crystal	symmetry	system	theory	633 nm optical reflectivity within DMFT [%]	optical absorption coefficient α at λ = 633 nm (DMFT) [per μm]	DMFT absorption onset (α = 5 μm⁻¹) in the insulating state [eV]	DMFT solar absorptance of an insulating film 200 nm thick [%]
Cr1 Li1 Mn1 O4	P4₁22	double counting: fixed, bands: r2scan, kelvin: 600, wavelength: 633	r2SCAN+DMFT at 600 K with no U on the anions and a fixed double counting	21	3.2	1.1	68